Computed values

compound	symmetry	functional	result
cubic GaB3P4	P-43m	PBEsol	cell volume (8 atoms) 108.0 Å³
orthorhombic TbPd2Cd4	Fmmm	r2SCAN	cell volume 563.4 Å³; number of formula units Z 4
wurtzite InN	P63mc	PBEsol+D3(BJ)	cell volume 60.49 Å³; number of formula units Z 2
orthorhombic RbBa3Ge4	Pmm2	r2SCAN	cell volume 268.9 Å³; number of formula units Z 1
rhombohedral YAgS2	R-3m	r2SCAN	cell volume (hexagonal axes, 12 atoms) 322.9 Å³
trigonal K3LuTa2O8	P-3m1	r2SCAN	cell volume (Z = 1) 239.9 Å³
wurtzite cadmium(II) oxide	P63mc	r2SCAN	cell volume 65.88 Å³; number of formula units Z 2
cubic hafnia	Fm-3m	PET-OMat-S+D3(BJ) (machine-learned potential)	cell volume (Z = 4) 128.5 Å³; volume per atom 10.71 Å³
tetragonal BaPd2P4	I4/mmm	r2SCAN	cell volume (14 atoms) 279.3 Å³; volume per atom 19.95 Å³
monoclinic Sr2Al2O5	C2/m	r2SCAN	cell volume (Z = 2) 229.4 Å³
triclinic LiAg2ZnCl6	P1	r2SCAN	cell volume 228.0 Å³; number of atoms in the cell 10
rhombohedral Zn2MnAl3S8	R-3m	r2SCAN	cell volume (hexagonal axes, Z = 3) 758.1 Å³; volume per atom 18.05 Å³